First-principles data

cubic Sr4Po3S [No. 221]
functional: r²SCAN+D3(BJ)-ATM
remark: without LO-TO splitting
highest optical phonon frequency at Γ: 140 cm^-1

P-for-Si substitution at the C49-TiSi2(021)//Si(110) interface, 0.6·10¹⁴ at./cm²
functional: DFT-r2SCAN
remark: an idealized interface; this method failed its lab check
dopant-induced shift of the electron Schottky barrier: 0.01 eV

rhombohedral In3Ba2Ge [No. 166]
functional: DFT (LDA)
atomic volume: 27 Å³ per atom

MgPd4Bi [C2/m]
functional: DFT-r2SCAN
width of the photon-energy range with hyperbolic dispersion: 0.00 eV
mean imaginary dielectric constant ε₂ due to interband transitions at wavelengths of 800 to 2500 nm: 35

triclinic Mo2Cu3O9 [No. 2], for T = 300 K
functional: DFT-r2SCAN
90% quantile of the κL-weighted phonon frequency distribution for a 100 nm grain size: 292 cm^-1

I41/amd ZrSiO4(110) covered by Im-3m W(100), coincidence cell 2
functional: r²SCAN+rVV10
d_min (film–substrate): 2.03 Å
potential step due to the interface dipole: -0.0227 eV

tetragonal PdAgMn4Nb6 [No. 139]
functional: WC
electronic density of states near the Fermi level (within about 0.4 eV): 0.750 states/eV per atom

monoclinic SrLiAsS3 [No. 14]
functional: DFT-r2SCAN
energy above the convex hull: 0.0 meV per atom
atomization energy per atom: 3.82 eV per atom
density: 3.11 g/cm³

BaIrTeO6 [P312]
functional: DFT-r2SCAN
mh* (ab plane): 5.1 m_0
hole effective mass along [001]: 10 m_0

orthorhombic VLa3PbO8 [No. 63], holes
functional: r²SCAN with spin–orbit coupling
thermopower at room temperature for a doping level of 1e+18 cm⁻³: 727 uV/K
thermopower at room temperature for a doping level of 1e+19 cm⁻³: 529 uV/K
thermopower at room temperature for a doping level of 1e+20 cm⁻³: 330 uV/K
thermopower at room temperature for a doping level of 1e+21 cm⁻³: 133 uV/K

La6OsCl10 [P-1]
functional: DFT-HSE06
calculated minimum direct band gap: 0.72 eV
calculated band gap with SOC: 0.65 eV
calculated direct gap Eg,dir with spin-orbit coupling included: 0.74 eV

tetragonal silicon carbide (SiC) [No. 136]
functional: DFT-HSE06
calculated direct gap Eg,dir: 3.862 eV
experimental value: SiC (3C, F-43m): smallest direct gap = 6.0 eV (298 K)

orthorhombic ScYLa4 [No. 65]
functional: DFT-r2SCAN
n(Sc 3d) per atom summed over filled states: 1.6
DOS-weighted average of E − EF over occupied Sc 3d states: -0.71 eV

Al5O6(BO3) [Cmc21]
functional: DFT-r2SCAN
energy separation ΔE to the next valence band: 0.04 eV

calcite-type cadmium carbonate
functional: DFT-r2SCAN
hole Fröhlich polaron binding energy: 257 meV
electron polaron binding energy (Fröhlich model): 145 meV

triclinic Sn2CaF6 [No. 2], Ho_Ca
functional: r²SCAN+rVV10 with HSE06 band edges
remark: 4f levels left out
(+1/0) defect level above the top of the valence band: 3.17 eV
donor ionization energy (+1/0): 1.12 eV

monoclinic C8H6AgNO2 [No. 14]
functional: r²SCAN+rVV10
n(N 2p) per atom summed over filled states: 3.6
occupied N 2p band center relative to the valence band maximum: -5.11 eV
n(H 1s) per atom summed over filled states: 0.7
occupied H 1s band center relative to the valence band maximum: -6.14 eV

monoclinic C6H4S4 [No. 14], at a pressure of 3 GPa
functional: r²SCAN+rVV10
remark: doubtful
conduction-band effective mass: 1.07 m_0

rhombohedral Ga5InP6 [No. 146]
functional: DFT-PBEsol
remark: without LO-TO splitting
highest optical phonon frequency at Γ: 379 cm^-1

P42/mnm GeO2(100)/Fm-3m CsH(100) interface
functional: r²SCAN+rVV10 with HSE06 band edges
valence band offset of the film with respect to the substrate: -3.55 eV
conduction band offset of the film with respect to the substrate: -3.02 eV

tetragonal HgMgTe2 [No. 122]
functional: r²SCAN+rVV10
bulk modulus B0: 41 GPa

CaSeO3 [P21/c]
functional: DFT-HSE06
calculated band gap: 5.7 eV

monoclinic In2MnF8 [No. 12]
functional: r²SCAN+U
rms vibrational amplitude of manganese along a single axis at T = 0 K: 0.045 Å
rms vibrational amplitude of indium along a single axis at T = 0 K: 0.035 Å
rms vibrational amplitude of fluorine along a single axis at T = 0 K: 0.067 Å

monoclinic Bi2Te4O11, V_Bi, 4e (0.14, 0.12, 0.08)
functional: r²SCAN with HSE06 band edges
zero-phonon line for electron capture in charge state -1: 2.25 eV
Franck–Condon relaxation energy on electron trapping by the -1 charge state: 1.98 eV
mean phonon energy of the q → q − 1 electron-capture transition with q = -1: 33 meV
classical activation energy for non-radiative electron capture by a centre of charge -1: 0.01 eV